Calculated properties

RbCuAm2S4 (space group Cmcm) by r²SCAN → calculated band gap in the semiconducting spin channel 2.37 eV
orthorhombic Bi2CuMnSe5 (space group Cmc21) by r2SCAN+rVV10 → calculated band gap in the semiconducting spin channel 0.95 eV
rhombohedral BaAl3Br12 (space group R3c) by r2SCAN+rVV10 → calculated band gap in the semiconducting spin channel 5.42 eV
trigonal AgV2Br6 (space group P-31m) by r2SCAN+U+rVV10 → calculated band gap in the semiconducting spin channel 3.37 eV